DFT results

| crystal | space group | case | functional | remark | result |
|---|---|---|---|---|---|
| Sr2Cr2O7 | P-1, no. 2 | - | r2SCAN+U | - | me* 16.00 m_e |
| Fe4PtAl5 | P4/mmm, no. 123 | - | r2SCAN with spin–orbit coupling | - | m_orb(Pt) for M ∥ c 0.010 μ_B; mL(Pt) with spins along the a direction 0.031 μ_B |
| Be2SeTe | I-42d | - | MGGAC | doubtful | me* 0.35 m_e |
| perovskite CaPbO3 | - | p-type carriers | HSE06 with spin–orbit coupling | - | peak relaxation-time-normalized power factor at 300 K 25 ×10¹⁰ W/(m K² s); peak relaxation-time-normalized power factor at 600 K 52 ×10¹⁰ W/(m K² s); peak relaxation-time-normalized power factor at 900 K 65 ×10¹⁰ W/(m K² s) |
| YbBr2 | Pbca, no. 61 | at 300 K | r2SCAN+rVV10 | - | phonon thermal conductivity along the a axis 1.1 W m-1 K-1; phonon thermal conductivity along b 0.68 W m-1 K-1; lattice thermal conductivity κl in the c direction 1.0 W m-1 K-1 |
| ZnInCrS4 | Imma, no. 74 | - | r²SCAN | - | C11 146 GPa; C12 42.3 GPa; C13 64.5 GPa; C22 143 GPa; C23 67.9 GPa; C33 127 GPa |
| SmBiV2W2O12 | P21 | - | r2SCAN+U | - | ρ_calc 7.78 g/cm3; decomposition energy ΔEd (compound minus competing phases) 2 meV/atom |
| Ba2LaRuO6 | R-3, no. 148 | Y at the Ba position, 1 in 6 | PBE0 | not the ground state | calculated E_gap (HOMO-LUMO) 0.434 eV; total spin moment per cell 8 μ_B; largest local magnetic moment (spin contribution) 1.847 μ_B |